Calculated properties

Compound; Symmetry; Case; Method; Wavenumber below which vibrational modes carry 50% of the heat current [1/cm]; Wavenumber below which vibrational modes carry 90% of the heat current [1/cm]
Ca4PdO6; R-3c, no. 167; T/K = 600; DFT-r2SCAN; 85; 299
CaMg2Ti2O7; Cmc21, no. 36; T/K = 600; DFT-r2SCAN; 82; 298
AgCuIn2Se4; I-4, no. 82; T/K = 300; r2SCAN+rVV10; 21; 82
SrPdO3; Cmcm, no. 63; T/K = 300; DFT-r2SCAN; 101; 244
BaV3O8; P-1, no. 2; T/K = 600; r2SCAN+U; 52; 390
Y2CSe; R3m; at 300 K; DFT-r2SCAN; 95; 163
YbHCl; P4/nmm, no. 129; T/K = 300; DFT-r2SCAN; 48; 106
melilite-type Y2Be2GeO7; -; T/K = 300; DFT-r2SCAN; 62; 198
CuSc5S8; F-43m, no. 216; T/K = 300; DFT-r2SCAN; 44; 131
BaAu2GeS4; C2221; at 300 K; DFT-r2SCAN; 29; 71
NiAsO4; I41md, no. 109; T/K = 600; r2SCAN+U; 113; 364
aurivilliusite (Hg2OI); -; T/K = 300; r2SCAN+rVV10; 36; 178
SrTb2O4; Pnma, no. 62; T/K = 600; DFT-r2SCAN; 54; 150
Sr2NiTeO6; P21/c, no. 14; T/K = 600; r2SCAN+U; 69; 391
BaMnTeO6; P312, no. 149; T/K = 300; r2SCAN+U; 71; 259
GaVF6; R-3, no. 148; T/K = 600; r2SCAN+U; 81; 308